{"formula": "CoPtF6", "sg": "P-31c, trigonal", "case": "at T = 300 K", "xc": "r²SCAN+U", "κ_ph [W m-1 K-1]": 6.3, "phonon thermal conductivity of the isotopically pure crystal [W m-1 K-1]": 6.3, "lattice thermal conductivity at a crystallite size of 100 nm [W m-1 K-1]": 4.5, "lattice component of thermal diffusivity [mm²/s]": 2.2, "C_V per unit volume [MJ/(m³ K)]": 2.82, "heat-capacity-weighted anharmonic linewidth-to-frequency ratio in percent": 2.3}